Formula & Space group & System & Functional & Result & measured \\
\hline
Al3 Cu1 Ni2 Sc3 & P$\bar{6}$2m, hexagonal & - & DFT-r2SCAN & energy above the hull (EAH) 20 meV atom⁻¹; cohesive energy 4.59 eV/atom; density of states at the Fermi energy 0.58 per eV per atom; bare Sommerfeld coefficient 12.24 mJ/(mol K²); density ρ 4.59 g/cm3 & - \\
Ge1 Sc1 & Cmcm, orthorhombic & - & DFT-r2SCAN & 50 K vibrational entropy 3.6 J/(mol K); 100 K vibrational entropy 16.6 J/(mol K); 200 K vibrational entropy 41.8 J/(mol K); 298 K vibrational entropy 59.8 J/(mol K); 600 K vibrational entropy 93.2 J/(mol K); 1000 K vibrational entropy 118.4 J/(mol K) & - \\
Hf1 S6 Sc2 Y1 & R3, rhombohedral & - & DFT-r2SCAN & energy above the hull (EAH) 83 meV atom⁻¹; cohesive energy 5.70 eV/atom; density of states at the Fermi energy 0.49 per eV per atom; bare Sommerfeld coefficient 11.6 mJ/(mol K²); density ρ 4.13 g/cm3; E$_{form}$ (SOC) -2.069 eV/atom & - \\
antiperovskite Co$_{3}$InN & - & - & PBEsol+DMFT & linear specific heat coefficient γ 35.830 mJ/(mol K²) & - \\
B12 Gd1 & Fm$\bar{3}$m, cubic & - & DFT-r2SCAN & energy above the hull (EAH) 14 meV atom⁻¹; cohesive energy 6.28 eV/atom; density of states at the Fermi energy 0.08 per eV per atom; bare Sommerfeld coefficient 2.3 mJ/(mol K²); density ρ 4.50 g/cm3 & density 4.475 g/cm³ (cubic) \\
Zr2TiCu2In3 & Amm2 & - & PBEsol+DMFT & linear specific heat coefficient γ 21.416 mJ/(mol K²) & - \\
Ta6VCr2Co3 & Immm & - & PBEsol+DMFT & linear specific heat coefficient γ 46.09 mJ/(mol K²) & - \\
Ga2 N1 Nb3 & P4$_{1}$32, cubic & - & DFT-r2SCAN & energy above the hull (EAH) 0.0 meV atom⁻¹; cohesive energy 5.70 eV/atom; density of states at the Fermi energy 0.34 per eV per atom; bare Sommerfeld coefficient 4.74 mJ/(mol K²); density ρ 8.36 g/cm3 & - \\
Co2 Ge1 & Pnma, orthorhombic & -0.8% axial strain in the [010] direction & PBEsol+DMFT & linear specific heat coefficient γ 17.802 mJ/(mol K²) & - \\
Ba3Pt4As4 & Immm & - & DFT-r2SCAN & energy above the hull (EAH) 56 meV atom⁻¹; cohesive energy 4.66 eV/atom; density of states at the Fermi energy 0.36 per eV per atom; bare Sommerfeld coefficient 9.2 mJ/(mol K²); density ρ 9.42 g/cm3; E$_{form}$ (SOC) -0.966 eV/atom & - \\
TiPd14Sn & P4/mmm & - & DFT-r2SCAN & energy above the hull (EAH) 35 meV atom⁻¹; cohesive energy 4.38 eV/atom; density of states at the Fermi energy 0.87 per eV per atom; bare Sommerfeld coefficient 32.8 mJ/(mol K²); density ρ 11.34 g/cm3; E$_{form}$ (SOC) -0.299 eV/atom & - \\
Al1 Sc2 & P6$_{3}$/mmc, hexagonal & - & DFT-r2SCAN & 50 K vibrational entropy 6.0 J/(mol K); 100 K vibrational entropy 25.8 J/(mol K); 200 K vibrational entropy 63.0 J/(mol K); 298 K vibrational entropy 89.7 J/(mol K); 600 K vibrational entropy 139.8 J/(mol K); 1000 K vibrational entropy 177.6 J/(mol K) & - \\